Calculated properties

Task: estimate the HSE06+BSE result for O2Pd (P-3m1).
Answer: refractive index at 589 nm with excitons 3.676

Task: estimate the r²SCAN+U result for lanthanum orthoferrite (FeLaO3).
Answer: mean on site force constant (La) 174 N/m, mean on site force constant (Fe) 248 N/m and mean on site force constant (O) 156 N/m